Computed values

A (1 1 0)-oriented surface of YZr4N4 (space group I4/m, tetragonal) (terminated by a half-occupied layer of Y, with ZrN beneath) was studied in r²SCAN, where its WF equals 2.52 eV.